Formula, Symmetry, Case, Functional, Result
NaNbSe2, P63/mmc, carriers: electrons, a thermal average over PBEsol's bands (fitted to HSE06's), electrons' conductivity mass on HSE06's bands 0.577 mₑ
EuMnSi, Pnma, -, DFT (PBE), volume 19.0 Å³/atom
InSCl, P21/m, "temperature: 300, bands: hse06, carriers: electrons, doping: 19", derived from HSE06 and from r2SCAN's bands fitted to HSE06's (with spin-orbit coupling), theoretical band gap with spin-orbit coupling 2.63 eV
SrCdBiH, R-3m, -, r2SCAN meta-GGA, energy of formation -0.52 eV/atom